Computed values

CoPd2PtS6 in No. 148 by HISS => unit cell volume (hexagonal axes, 30 atoms) 506.6 Å³
MgBrF in No. 59 by r2SCAN+rVV10 => volume of the unit cell (Z = 2) 115.8 Å³, volume per atom 19.30 Å³
MnAl2GeO6 in No. 146 by r2SCAN+U => cell volume V (hexagonal axes, Z = 3) 280.2 Å³
Cs2NbCl4Br2 in I4/mmm by vdW-DF-cx => unit-cell volume 532.0 Å³, number of formula units Z 2
Pb3In2Te3I2 in No. 63 by r2SCAN => unit cell volume (Z = 4) 1474 Å³, volume per atom 36.84 Å³
Lu2Ti2O7 (lutetium titanate) in No. 12 by r2SCAN => unit-cell volume (22 atoms) 312.0 Å³
PdSi2 in Pnnm by r2SCAN => volume of the conventional unit cell 94.99 Å³, number of atoms in the cell 6
Ta2NbBi in No. 129 by r2SCAN => cell volume V 172.5 Å³, number of atoms in the cell 8
CaSc7In8Te16 in C2/m by r2SCAN+rVV10 => unit cell volume 1926 Å³, number of formula units Z 2
Ag2MnSnSe4 in Pmn21 by r2SCAN+rVV10 => unit cell volume 424.6 Å³, number of formula units Z 2
TbNi3CuB in P6/mmm by r2SCAN => cell volume (Z = 2) 148.8 Å³
Hf6Fe16Si7 in No. 225 by r2SCAN => unit cell volume (116 atoms) 1536 Å³
LaAuNiZn in No. 160 by HSE03 => conventional cell volume (hexagonal axes) 245.4 Å³, number of atoms in the cell 12, volume per atom 20.45 Å³
CoPtIr2Si5 in No. 156 by PET-OMat-S (machine-learned potential) => cell volume (9 atoms) 136.3 Å³
InAlAs2 in No. 156 by r2SCAN => cell volume V 102.2 Å³, number of formula units Z 1, volume per atom 25.54 Å³
Sr2Au2CoO2S2 in No. 139 by HISS (remark: doubtful) => conventional cell volume (18 atoms) 307.8 Å³, volume per atom 17.10 Å³